r2SCAN predicts that interstitial F in NbSiO4 (I41/amd) (remark: may include the filling of a band) has a binding energy E<sub>b</sub> of one inserted F atom of 1.70 eV.